First-principles data

InBPSb (R3m); vdW-DF-C09; hole effective mass mh* harmonically averaged over directions 0.150 mₑ; G_VRH 44.25 GPa; polycrystalline Young's modulus (Hill) 110.6 GPa; elastic stiffness constant C11 135.7 GPa; elastic stiffness constant C12 39.01 GPa
Bi2SCl (R-3m), temperature: 300, doping: 20; r2SCAN; conductivity effective mass at an electron concentration of 10²⁰ cm⁻³ and 300 K 0.36 mₑ; complexity factor (n-type, 10²⁰ carriers/cm³, 300 K) 6.9; hole m*_cond at p = 10²⁰ cm⁻³ and 300 K 0.27 mₑ; p-type Nv*K* at 300 K and a carrier density of 10²⁰ cm⁻³ 10.6; dual-sign Seebeck coefficient at 300 K 0 μV/K
GaInCu2O4 (P-3m1), biaxially strained by +2.4% in the (0001) plane, cell otherwise fixed; PBE; calculated lowest direct band-gap energy E_dir 0.667 eV
CaGaSiH (P3m1), +3% biaxial strain in the (0001) plane, other dimensions held; PBEsol; lowest zone-centre optic mode frequency (negative when imaginary) 142.2 1/cm
Ni2Co3La (P6/mmm), double counting: fixed, kelvin: 600; PBEsol+DMFT at 600 K with a fixed double counting, paramagnetic; energy gap from paramagnetic DMFT 0.0 eV; DMFT mass enhancement 2.3; γ per formula unit (DMFT) 98.8 mJ/(mol K²); largest long-lived local moment of the paramagnet along a single axis from dynamical mean-field theory 0.8 μB; maximum instantaneous local moment along a single axis (DMFT) 1.62 μB
ScPS4 (P-1), (010) surface; r²SCAN+rVV10; surface energy per unit area 0.2 J/m^2
SnLa2S4 (Cc); HSE06 with spin-orbit coupling; calculated energy band gap 2.4 eV
YSn4Sb5 (R-3m); r2SCAN; density 6.61 g/cm^3; cohesive energy of the solid 3.18 eV per atom; density of states at the Fermi energy 0.254 per eV per atom
alpha-quartz SiO2 (P3121), neutral interstitial Li atom (Li_i), O-rich case, periodic cell with 27 atoms; PBEsol; formation enthalpy 1.3 eV
VScC2 (R-3m); r2SCAN; density 4.77 g/cm^3; decomposition energy ΔEd (compound minus competing phases) 81 meV/atom; cohesive energy of the solid 6.55 eV per atom; density of states at the Fermi energy 0.18 per eV per atom
AuNaTe (P63/mmc); r2SCAN; ΔHf -0.6 eV per atom
Sn3HfS8 (P-3m1); CHGNet 0.3.0+D3(BJ) (machine-learned potential); volume per atom 22 Å³/atom